Simulation summary

1. Sc$_{6}$C$_{2}$O$_{3}$N (space group No. 12): r2SCAN first-neighbor distance r(Sc–C) 2.24 Å, first-neighbor distance r(Sc–N) 2.24 Å, first-neighbor distance r(Sc–O) 2.30 Å
2. C$_{13}$H$_{18}$N$_{2}$OS (space group No. 9): r2SCAN+rVV10 first-neighbor distance r(H–N) 1.03 Å, first-neighbor distance r(C–H) 1.08 Å, first-neighbor distance r(C–N) 1.35 Å, first-neighbor distance r(C–O) 1.36 Å, d$_{NN}$(C–C) 1.38 Å, first-neighbor distance r(C–S) 1.70 Å
3. CaTh(PO4)2 (space group P-1): r2SCAN first-neighbor distance r(P–O) 1.53 Å, first-neighbor distance r(Ca–O) 2.40 Å, first-neighbor distance r(Th–O) 2.41 Å
4. K$_{2}$AcBiTe$_{4}$ (space group No. 10): r2SCAN+rVV10 first-neighbor distance r(Bi–Te) 3.19 Å, first-neighbor distance r(Ac–Te) 3.31 Å, first-neighbor distance r(K–Te) 3.47 Å
5. Sr$_{4}$Ca$_{3}$Pd$_{2}$ (space group No. 12): r2SCAN first-neighbor distance r(Ca–Pd) 2.92 Å, first-neighbor distance r(Sr–Pd) 3.11 Å, first-neighbor distance r(Sr–Ca) 3.81 Å
6. CuZn2MnSe4 (space group I-42m): r2SCAN first-neighbor distance r(Cu–Se) 2.40 Å, first-neighbor distance r(Zn–Se) 2.45 Å, first-neighbor distance r(Mn–Se) 2.48 Å
7. Cs$_{2}$VSeS$_{2}$ (space group No. 12): r2SCAN+rVV10 first-neighbor distance r(V–S) 2.14 Å, first-neighbor distance r(V–Se) 2.28 Å, first-neighbor distance r(Cs–S) 3.48 Å
8. La$_{2}$Bi$_{2}$O$_{7}$ (space group No. 4): r2SCAN first-neighbor distance r(Bi–O) 2.05 Å, first-neighbor distance r(La–O) 2.36 Å
9. Pt$_{2}$InGe (space group No. 57): r2SCAN first-neighbor distance r(Pt–Ge) 2.52 Å, first-neighbor distance r(Pt–In) 2.78 Å
10. CaRu$_{2}$Ga$_{2}$B (space group No. 123): r2SCAN first-neighbor distance r(Ru–B) 2.08 Å, first-neighbor distance r(Ru–Ga) 2.55 Å, first-neighbor distance r(Ca–B) 2.74 Å
11. Mg2Ga (space group Cmcm): r2SCAN first-neighbor distance r(Mg–Ga) 2.87 Å
12. Rb2LaCeS4 (space group No. 10): r2SCAN+rVV10 first-neighbor distance r(Ce–S) 2.88 Å, first-neighbor distance r(La–S) 2.91 Å, first-neighbor distance r(Rb–S) 3.35 Å
13. Pd$_{8}$GaSe$_{2}$ (space group No. 2): r2SCAN first-neighbor distance r(Pd–Se) 2.45 Å, first-neighbor distance r(Pd–Ga) 2.53 Å
14. C$_{13}$H$_{7}$ClF$_{3}$NO$_{2}$S (space group No. 2): r2SCAN+rVV10 first-neighbor distance r(C–H) 1.08 Å, first-neighbor distance r(O–N) 1.23 Å, first-neighbor distance r(C–F) 1.34 Å, d$_{NN}$(C–C) 1.38 Å, first-neighbor distance r(C–Cl) 1.73 Å, first-neighbor distance r(C–S) 1.75 Å
15. CuAgIn$_{2}$ (space group No. 38): r2SCAN first-neighbor distance r(Cu–Ag) 2.68 Å, first-neighbor distance r(Cu–In) 2.72 Å, first-neighbor distance r(Ag–In) 2.84 Å
16. Ca$_{3}$SiO (space group No. 74): r2SCAN first-neighbor distance r(Ca–O) 2.36 Å, first-neighbor distance r(Ca–Si) 3.09 Å